When C4H12AgNS5 (Cc) is calculated with r2SCAN+rVV10, the cell volume V (92 atoms) is 1125 Å³.
When Bi1 I1 Se1 (Pnma) is calculated with r2SCAN+rVV10, the cell volume V is 396.2 Å³, the number of formula units Z is 4 and the volume per atom is 33.02 Å³.
When In1 Se2 (C2/m) is calculated with r2SCAN+D3(BJ), the cell volume V (12 atoms) is 313.9 Å³ and the volume per atom is 26.16 Å³.
When Co4 Nb1 Rh1 (F-43m) is calculated with DFT (r2SCAN), the cell volume V (Z = 4) is 297.2 Å³.
We ran DFT (r2SCAN) on Ga2 Ir3 Li7 (P-3m1) and found that its cell volume V (Z = 1) is 158.0 Å³.
When BeCdZn2S4 (Amm2) is calculated with vdW-DF2, the cell volume V (16 atoms) is 342.7 Å³.
When Cu1 Ga1 Mg2 Te4 (I-42m) is calculated with r2SCAN+rVV10, the cell volume V is 481.1 Å³, the number of atoms in the cell is 16 and the volume per atom is 30.07 Å³.
When Au1 N1 Sr3 (Pm-3m) is calculated with DFT (r2SCAN), the cell volume V is 137.4 Å³ and the number of formula units Z is 1.
We ran MACE-MPA-0+D3(BJ) (machine-learned potential) on Ba1 In4 O9 Sr2 (R32) and found that its cell volume V (hexagonal axes) is 729.7 Å³ and its number of atoms in the cell is 48.
We ran DFT (r2SCAN) on Nb1 Ta3 W4 (Cmmm) and found that its cell volume V is 268.6 Å³, its number of formula units Z is 2 and its volume per atom is 16.79 Å³.
When Ag1 Cl6 Ga1 K2 (Fm-3m) is calculated with DFT (PBEsol), the cell volume V is 994.0 Å³ and the number of formula units Z is 4.
When NaCl-type LaSb is calculated with DFT (r2SCAN), the cell volume V (8 atoms) is 282.7 Å³ and the volume per atom is 35.34 Å³.
When Ag2 La1 Sb2 Sr1 (P-3m1) is calculated with r2SCAN+SOC, the cell volume V is 167.5 Å³ and the number of formula units Z is 1.
We ran DFT (PBEsol) on Cr1 Fe1 Ge2 (Fm-3m) and found that its cell volume V (16 atoms) is 197.8 Å³.
When Br4 Li2 Sb1 (I4/mmm) is calculated with DFT (PBE), the cell volume V (Z = 2) is 387.7 Å³.
When Au11 In1 Sr1 (C2/m) is calculated with DFT (r2SCAN), the cell volume V (26 atoms) is 512.5 Å³.